First-principles data

Crystal; Space group; Theory; Result
LiSnP; P63mc; r²SCAN+rVV10; "unit-cell volume 132.4 Å³; number of atoms in the cell 6"
Zr36Cd18N19; Amm2; DFT-r2SCAN; "cell volume 2459 Å³; number of formula units Z 2"